First-principles data

* wurtzite GaN [P63mc]: G0W0 from r2SCAN calculated G₀W₀ gap 3.57 eV; vs experimental value: band gap 3.5 eV (wurtzite, 300 K)
* Pb2TeO5 [C2/c]: G0W0 from r2SCAN calculated G₀W₀ gap 3.79 eV
* PbIBr2 [C2/m]: G0W0 from r2SCAN calculated G₀W₀ gap 3.32 eV
* CaGa4O7 [C2/c]: G0W0 from r2SCAN calculated G₀W₀ gap 5.37 eV